{"formula": "Fe3NiB2", "sg": "Fmm2", "xc": "r2SCAN", "modulus of the boron nuclear quadrupole coupling e²Qq/h [MHz]": 0.806, "B NQR frequency ν_NQR (highest line) [MHz]": 0.410}